Computed values

[r²SCAN] Pd5ErAs (P4/mmm, tetragonal) (remark: 4f moments left out): net moment per formula unit = 0.00 μB